According to r²SCAN+rVV10, trigonal Bi2In2NaCs (#164) has a states at Fermi level with spin-orbit coupling of 0.21 per eV per atom.

At the hybrid DFT (HSE06) level, monoclinic BiRbCl4 (#15) shows a calculated band gap of 4.55 eV.

According to DFT (r2SCAN), trigonal VInCaF6 (#149) has a volume of 17.6 Å³ per atom.

At the DFT (r2SCAN) level, tetragonal La4Si2Sb (#122) shows an interband ε2 (3 eV) of 13 and an interband ε2 (5 eV) of 8.5.

According to DFT (r2SCAN), trigonal GaFe8Nb3 (#156) has a site moments (Ga) of -0.07 μB.

According to DFT (r2SCAN), the (010) surface plane of monoclinic Cu6Ca5O12 (#13) (outermost layer 2 Ca (out of 5 Ca), subsurface 2 O and 2 O, from the bulk band edges) (remark: The ionisation energy lies outside the usual range, so it may be wrong) has a surface electron affinity of 2.23 eV.

According to r²SCAN + spin-orbit coupling, conduction electrons in monoclinic PdAg2CaF6 (#12) (remark: The undoped crystal's own electrons and holes change the coefficient by 10 μV/K or more up to 10¹⁸ per cm³ at 900 K, and the second set's often at heavier doping and lower temperature too. Those values hang on the gap, and on giving electrons and holes the same relaxation time. r2SCAN usually makes a gap too narrow. HSE06 gives these bands a gap of 3.35 eV; The electrons are so heavy that they may hop rather than move in bands, which the calculation assumes) has a highest power factor over relaxation time (300 K) of 8.9 ×10¹⁰ W/(m K² s), a highest power factor over relaxation time (600 K) of 7.1 ×10¹⁰ W/(m K² s) and a highest power factor over relaxation time (900 K) of 5.4 ×10¹⁰ W/(m K² s).

According to HSE06 + spin-orbit coupling, hole-type charge carriers in monoclinic yttrium pentaphosphide (#11) has a Seebeck coefficient at 900 K (doping 1e+19 per cm³) of 419 μV/K, a Seebeck coefficient at 900 K (doping 1e+20 per cm³) of 257 μV/K and a Seebeck coefficient at 900 K (doping 1e+21 per cm³) of 118 μV/K.

According to HSE06 + spin-orbit coupling, conduction electrons in monoclinic CsLi2O3H3 (#11) has a highest power factor over relaxation time (300 K) of 2.9 ×10¹⁰ W/(m K² s), a highest power factor over relaxation time (600 K) of 8.1 ×10¹⁰ W/(m K² s) and a highest power factor over relaxation time (900 K) of 14 ×10¹⁰ W/(m K² s).

At the PET-OMat-S (machine-learned potential) level, FeRhNi4 (Amm2) (+1% biaxial strain in the (001) plane) shows an energy relative to the unstrained cell of 2.330 meV/atom and a mean in-plane stress, positive in tension of 3.180 GPa.

At the DFT (r2SCAN) level, Ti2V2Al (I4/mmm) shows an electrons per atom (filled shells, Ti 3d) of 3.0, a band centre from the Fermi level (filled shells, Ti 3d) of -1.53 eV, an electrons per atom (filled shells, V 3d) of 3.9, a band centre from the Fermi level (filled shells, V 3d) of -1.50 eV, an electrons per atom (filled shells, Al 3p) of 2.6 and a band centre from the Fermi level (filled shells, Al 3p) of -2.73 eV.

According to r²SCAN+rVV10, a film of hexagonal WC(10-10) on rhombohedral Bi(01-12) has a work of separation of 1.60 J/m², a shortest distance across of 2.29 Å and a contact potential of 1.28 eV.